cubic lanthanum cobaltite | r²SCAN | conventional cell volume 55.43 Å³ | number of formula units Z 1 | volume per atom 11.09 Å³
Sr2Au2Bi (space group Cmmm) | MACE-MPA-0 (machine-learned potential) | volume of the unit cell 292.7 Å³ | number of formula units Z 2
C40 tantalum digermanide | r²SCAN | unit cell volume (Z = 3) 144.3 Å³
Mg5Au2Cd4 (space group Pbam) | r²SCAN | unit-cell volume (Z = 2) 441.1 Å³
Pb2SeS (space group C2/m) | HSE06 | cell volume 447.2 Å³ | number of formula units Z 4
V4O5 (space group I4/m) | r²SCAN | cell volume V 179.1 Å³ | number of formula units Z 2
CsSm5Te8 (space group C2/m) | r²SCAN+rVV10 | unit cell volume 1083 Å³ | number of atoms in the cell 28
TiMoAl4 (space group Amm2) | r²SCAN | unit-cell volume (Z = 2) 183.2 Å³